Calculated properties

| crystal | space group | system | functional | result |
|---|---|---|---|---|
| orthorhombic Mg₂(SeO₃)F₂ | Pnma | Fᵢ | r²SCAN with HSE06 band edges | transition level above valence band (0/-1) 2.50 eV; transition level below conduction band (0/-1) 4.30 eV |
| Ba3SnP3 | P21/c | Se on P's site, site 4e at 0.26 0.7 0.87 | r²SCAN+rVV10 with HSE06 band edges | transition level above valence band (+1/-1) 0.95 eV; transition level below conduction band (+1/-1) 0.42 eV |